First-principles data

| compound | space group | case | method | remark | result |
|---|---|---|---|---|---|
| Nb2RhS6 | C2/m | - | rVV10 | - | near-Fermi-level density of states (DOS, window half-width ≈ 0.2 eV) 0.314 states/eV per atom |
| CuSbSn | P4/nmm | - | WC | doubtful | near-Fermi-level density of states (DOS, window half-width ≈ 0.2 eV) 0.319 states/eV per atom |
| BaLaTi2O5 | P4/mmm | - | PBEsol | - | near-Fermi-level density of states (DOS, window half-width ≈ 0.2 eV) 0.372 states/eV per atom; shear modulus (VRH average) 89.27 GPa; Young's modulus E in the Hill approximation 226.4 GPa; C11 338.1 GPa; C12 132.1 GPa; C13 90.38 GPa |
| CoCu8 | I4/mmm | - | PBEsol | - | near-Fermi-level density of states (DOS, window half-width ≈ 0.2 eV) 0.706 states/eV per atom; spin polarization ratio near the Fermi energy -54.97 %; largest local spin magnetic moment μ_spin 1.103 μB |
| CuIn3 | P21/m | (110)-oriented surface, 10.6 Å thick layer | optPBE-vdW | doubtful | near-Fermi-level density of states (DOS, window half-width ≈ 0.2 eV) 0.411 states/eV per atom |
| Ru2Si | Fm-3m | - | PBEsol | - | near-Fermi-level density of states (DOS, window half-width ≈ 0.2 eV) 1.103 states/eV per atom; mean carrier speed at the Fermi energy 4.994 10⁵ m/s |
| Ta3W | R-3m | - | r2SCAN+SOC | - | near-Fermi-level density of states (DOS, window half-width ≈ 0.2 eV) 1.032 states/eV per atom; mean carrier speed at the Fermi energy 5.623 10⁵ m/s |
| BaAgZnGa2 | I-4m2 | - | LDA | - | near-Fermi-level density of states (DOS, window half-width ≈ 0.2 eV) 0.577 states/eV per atom |
| RuPt | P4/nmm | - | r2SCAN | - | near-Fermi-level density of states (DOS, window half-width ≈ 0.2 eV) 0.820 states/eV per atom; mean carrier speed at the Fermi energy 5.652 10⁵ m/s |
| Sc4GeS3 | - | (100) film, about 8 Å thick | LDA | doubtful | near-Fermi-level density of states (DOS, window half-width ≈ 0.2 eV) 0.331 states/eV per atom |
| LaHg3Al | I4mm | +1% biaxial strain parallel to (001), zero out-of-plane strain | r2SCAN | - | near-Fermi-level density of states (DOS, window half-width ≈ 0.2 eV) 0.404 states/eV per atom; strain-induced change in total energy 2.265 meV atom⁻¹; average in-plane stress (tensile positive) 1.448 GPa |
| Ce2Ru2Al2C | C2/m | -0.5% uniaxial strain along [100] | HSEsol | - | near-Fermi-level density of states (DOS, window half-width ≈ 0.2 eV) 0.459 states/eV per atom; spin polarization ratio near the Fermi energy 0.77 %; largest local spin magnetic moment μ_spin 0.940 μB |
| BaSc2La | P4/mmm | - | HSE06 | doubtful | near-Fermi-level density of states (DOS, window half-width ≈ 0.2 eV) 1.242 states/eV per atom; mean carrier speed at the Fermi energy 2.792 10⁵ m/s |
| PtAg | - | (110) film, thickness ≈ 8 Å, indexed as {100} in the underlying cubic cell | rev-vdW-DF2 | - | near-Fermi-level density of states (DOS, window half-width ≈ 0.2 eV) 0.738 states/eV per atom |
| L12 Pt3Sn | Pm-3m | +0.5% biaxial strain in the (111) plane | PBEsol | - | near-Fermi-level density of states (DOS, window half-width ≈ 0.2 eV) 0.311 states/eV per atom; mean carrier speed at the Fermi energy 3.087 10⁵ m/s; strain-induced change in total energy 0.841 meV atom⁻¹; average in-plane stress (tensile positive) 1.629 GPa |
| YSc3Pd4 | P4/mmm | - | r2SCAN+rVV10 | - | near-Fermi-level density of states (DOS, window half-width ≈ 0.2 eV) 0.602 states/eV per atom |